Calculated properties

We ran r2SCAN+U on La3Mn4AmO12 (No. 6) and found that its net magnetic moment is 10.0 μB per formula unit.
We ran DFT-r2SCAN on α-IrSn4 and found that its magnetic moment is 0.00 μB/formula unit.
We ran r2SCAN+U on Zn2WO4 (No. 15) and found that its total spin moment is 0.00 μB/formula unit.
We ran DFT-r2SCAN on Hf5Ni5Al3Sb2 (No. 5) and found that its total spin moment is 0.00 μB/formula unit.
When MnAgTl2Te4 (No. 121) is calculated with DFT-r2SCAN (remark: another spin order may be lower), the total spin moment per formula unit is 4.26 μB.
When Cu3Be2F13 (R-3) is calculated with DFT-r2SCAN (remark: the magnetic order is undecided), the net magnetic moment is 2.00 μB/formula unit.
When K2Ca6As (No. 164) is calculated with r2SCAN+rVV10, the net moment m per formula unit is 0.49 μB.
We ran DFT-r2SCAN on NbAl6 (R-3) and found that its magnetic moment is 0.00 μB per formula unit.
We ran DFT-r2SCAN on Mn2Ni3Ga (No. 139) and found that its total magnetic moment is 9.5 μB per formula unit.
When Ir5Zn2SiB2 (P4/mbm) is calculated with DFT-r2SCAN, the net moment is 0.00 μB/formula unit.
When stannite Cu2ZnSnS4 is calculated with r2SCANh, the magnetic moment is 0.00 μB per formula unit.
When M-EuTaO4 is calculated with DFT-HSE06, the total magnetic moment is 6.0 μB/formula unit.
We ran DFT-r2SCAN on RuRhGaGe2 (P-4c2) and found that its magnetic moment is 0.00 μB/formula unit.
We ran r2SCAN+rVV10 on NaSn5Br12 (C2/m) and found that its magnetic moment is 0.98 μB per formula unit.
When Ti2Au3 (No. 12) is calculated with LDA (VWN) (remark: another spin order may be lower), the net moment m per formula unit is 0.68 μB.
When WCo8 (No. 139) is calculated with DFT-PBEsol, the magnetic moment is 8.89 μB/formula unit.
When KNa4CuO3 (P4mm) is calculated with DFT-r2SCAN, the magnetic moment is 0.00 μB/formula unit.
We ran DFT-HSE06 on La2MgO4 (P4/nmm) and found that its net magnetic moment is 0.00 μB per formula unit.
When CoPt (No. 164) is calculated with DFT-PBEsol (remark: other calculations of this phase find no net moment), the total spin moment per formula unit is 2.08 μB.
When Lu2Cr2O7 (No. 12) is calculated with r2SCAN+U, the total magnetic moment per formula unit is 0.00 μB.
We ran DFT-PBEsol on SmB5C (No. 99) (remark: another spin order may be lower) and found that its magnetic moment is 5.91 μB per formula unit.
We ran DFT-r2SCAN on NaLiSi2 (No. 15) and found that its net magnetic moment is 0.00 μB per formula unit.
When PbCr2SiO6 (No. 99) is calculated with DFT (LDA) (remark: another spin order may be lower), the magnetic moment is 4.0 μB per formula unit.
When TlPb2BiTe4 (P4/mmm) is calculated with DFT-r2SCAN, the total spin moment per formula unit is 0.00 μB.
When rutile-type IrO2 is calculated with BEEF-vdW, the net moment is 0.00 μB/formula unit.
We ran DFT-r2SCAN on Sr3SnS4 (No. 47) and found that its total spin moment is 0.00 μB per formula unit.
We ran DFT-PBE on YScH4 (No. 123) and found that its net moment per formula unit is 0.00 μB.
We ran r2SCAN+U on NiFe2SiO6 (No. 2) and found that its total spin moment is 2.0 μB per formula unit.
We ran DFT-HSE06 on CdMn2SSe2 (Imm2) (remark: not the ground state) and found that its total magnetic moment per formula unit is 10.00 μB.
When Mg6ZrS8 (No. 225) is calculated with DFT-HSE06, the net magnetic moment is 0.00 μB/formula unit.
When Sr(OH)Cl·2H2O (No. 8) is calculated with r2SCAN+rVV10, the total spin moment is 0.00 μB/formula unit.
When Pb4LaAgSe6 (No. 141) is calculated with r2SCAN+rVV10, the total spin moment per formula unit is 0.00 μB.